First-principles data

rhombohedral B1 Ca2 Pd6 Si1 (R$\bar{3}$m) | r²SCAN | maximum ρλ over the transport axes 26.3 ×10⁻¹⁶ Ω m²
triclinic Ag2 Ba1 Se1 Sn1 Te3 (P1) | r²SCAN+rVV10 | incompressibility 30 GPa
monoclinic Au3 Bi1 O6 (C2/m), T = 300 K | r²SCAN | size of cubic forces relative to harmonic forces in per cent for classical thermal motion 15 | % of heat-carrying phonon scattering from 4ph processes 11 | Wigner coherence term as a percentage of total κ$_L$ 9
YHIBr (R3m) | r²SCAN+rVV10 | average net Bader charge per Y atom 1.97 e | average net Bader charge per H atom -0.65 e | average net Bader charge per I atom -0.61 e | average net Bader charge per Br atom -0.70 e
tetragonal Co1 Fe1 Ir2 (P4/mmm) | r²SCAN+rVV10 (remark: doubtful) | Hill shear modulus 99.49 GPa | Hill Young's modulus E$_H$ 250.8 GPa | elastic modulus C$_{11}$ 232.6 GPa | elastic modulus C$_{12}$ 97.09 GPa | elastic modulus C$_{13}$ 172.9 GPa | elastic modulus C$_{33}$ 313.8 GPa
LaOBr (001) (P4/nmm)/Nb (110) (Im$\bar{3}$m) | r²SCAN+rVV10 (remark: an idealized interface; this method failed its lab check) | reciprocal of the relaxed-ion interface capacitance per unit area -1.3 m²/F | added EOT (electronic + ionic response) -0.4 Å
monoclinic Mg1 P1 Te3 (C2/m) | r²SCAN+rVV10 shifted to the HSE06 gap | theoretical blueshift of the absorption onset from the bandgap 0.58 eV | absorption threshold for vertical transitions at α = 10 μm⁻¹ 2.39 eV | coefficient of direct absorption for 589 nm light 1.4 per μm | maximum theoretical PV efficiency for a 0.5-micrometer-thick absorber (direct absorption only) 15.9 %
trigonal O6 Pd1 Sr1 W1 (P312) | r²SCAN | V/N 14.0 Å^3/atom
tetragonal Nb1 Pd3 Pt4 (I4/mmm) | r²SCAN | principal component of the electric field gradient at the niobium site -3.64 ×10²¹ V/m² | EFG asymmetry parameter η at the Nb site 0.00 | magnitude of C$_Q$(Nb) 28.2 MHz | max. NQR freq. (Nb) 4.70 MHz
K2PtTe2 (Immm) | r²SCAN+rVV10 | conduction-band effective mass along a 0.25 m_0 | electron effective mass along b 0.32 m_0 | m$_e$* along c 18 m_0
orthorhombic Ga1 Pd4 (Fdd2) | r²SCAN | color coordinate L* 82 | CIELAB a* 0.00 | CIE b* 2 | CIELAB chroma 2
monoclinic Ca1 Cl6 Cu2 Rb2 (C2/m) | r²SCAN+rVV10 | hole mass along the b-axis 1.9 m_0 | m$_h$* (16° from a) 9.7 m_0 | hole mass 16° off the ab-plane normal 42 m_0
B2 NiMn (Pm$\bar{3}$m), lead-for-manganese substitution, 1 out of 16 | r²SCAN | lattice parameter a 2.943 Å | mean dopant-site bond length (CN = 8) 2.637 Å | atomic volume change ΔΩ/Ω$_0$ 2.410 %
In3GaBP5 (R3m) | GFN1-xTB (tight binding) | V/N 22.7 Å^3/atom
triclinic Ag2 Cd1 Cl6 Cu1 (P1) | HSE | theoretical electronic band gap 1.92 eV
rhombohedral Ge1 Mn1 Ni2 O6 (R3) | r²SCAN+U | ab-plane effective electron mass 2.8 m_0 | m$_e$* along c 1.5 m_0
orthorhombic Au1 La2 Zn5 (Cmcm) | r²SCAN | mean Bader atomic volume of lanthanum 22.8 Å3 | mean Bader atomic volume of gold 30.0 Å3 | mean Bader atomic volume of zinc 18.1 Å3
monoclinic As1 Ba6 Pd2 (C2/m) | r²SCAN+rVV10 | C44 6.0 GPa | C55 7.0 GPa | C66 4.4 GPa | C15 -1.3 GPa | C25 2.3 GPa | C35 5.9 GPa
TaB$_2$ (10$\bar{1}$1) (P6/mmm)/Al$_2$O$_3$ (100) (C2/m) | r²SCAN+rVV10 | closest atomic contact across the interface 2.52 Å | interface dipole 0.85 eV
orthorhombic Hf1 Se4 Sr2 (201) (Pbam) | r²SCAN+rVV10 | valence band maximum below the vacuum level 4.76 eV
SiO$_2$ (10$\bar{1}$1) (P3$_2$21)/LaNbO$_4$ (110) (C2/c), coincidence cell 2 | r²SCAN+rVV10 | closest atomic contact across the interface 1.61 Å
tetragonal Au1 Ge2 La1 Mg1 (I$\bar{4}$m2) | r²SCAN | real part of the relative permittivity at 633 nm 7.4 | imaginary part of the dielectric function at 633 nm 18
TbBi2O4I (P4/mmm) | r²SCAN | rms displacement of I along c at 298 K 0.131 Å | rms vibrational amplitude of iodine in a direction perpendicular to c at 298 K 0.107 Å
KIn(TeO3)2 (Pnma), on the r2SCAN structure | G0W0@r²SCAN | theoretical smallest direct band-gap energy E$_g$,dir 5.03 eV
hexagonal Al3 Co1 Zr2 (P6$_3$/mmc) | r²SCAN | crystal density 5.37 g/cm³ | E$_{compound}$ − E$_{competing}$ phases 3 meV per atom | E$_{coh}$ 5.04 eV atom⁻¹ | density of states at the Fermi level 0.41 per eV per atom
monoclinic Al1 Si1 Te3 (C2/m) | r²SCAN+rVV10 | ΔH$_f$ -0.33 eV atom⁻¹
monoclinic La5 N1 O2 S4 (C2/m), nitrogen vacancy defect | HSE (remark: further charges may be stable) | (+3/+2) charge transition level above the VBM 1.09 eV | (+3/+2) charge transition level below the CBM 1.18 eV | (+2/+1) charge transition level above the VBM 1.98 eV | (+2/+1) charge transition level below the CBM 0.30 eV
BaLaFeTaO6 (I-4), -2.4% uniaxial strain along [100] | r²SCAN | total magnetic moment per atom 0.40 Bohr magnetons per atom
tetragonal Cr2 Fe1 O4 (I4$_1$/amd), T = 300 K | r²SCAN+U | grain-interior phonon thermal conductivity parallel to a at 100 nm grain size 9.9 W/(m·K) | phonon thermal conductivity in the b direction inside one 100 nm grain 9.9 W/(m·K) | c-axis lattice thermal conductivity of a single 100 nm grain 9.5 W/(m·K)
orthorhombic B4 Co3 La2 Ni1 (C222), double counting: fixed, bands: pbesol, kelvin: 600 | PBEsol+DMFT at 600 K with a fixed double counting, paramagnetic | DMFT-calculated electronic gap of the paramagnet 0.0 eV | mass enhancement m*/m from DFT+DMFT 1.14 | coefficient of the T-linear electronic heat capacity per formula unit in DMFT 10.6 mJ/(mol K²) | max. long-lived local moment m$_z$ (DMFT, PM phase) 0.07 Bohr magnetons | largest instantaneous local magnetic moment along one axis from DMFT 1.42 Bohr magnetons
cubic Al18 Mg3 V2 (Fd$\bar{3}$m) | r²SCAN | ΔH$_f$ -0.15 eV atom⁻¹
tetragonal Ruddlesden–Popper La$_4$Ni$_3$O$_{10}$ | r²SCAN+U | La 5d partial density of states at the Fermi level per eV per La atom 0.003 | La 4f partial density of states at the Fermi level per eV per La atom 0.004 | Ni 3d partial density of states at the Fermi level per eV per Ni atom 0.17 | O 2p partial density of states at the Fermi level per eV per O atom 0.11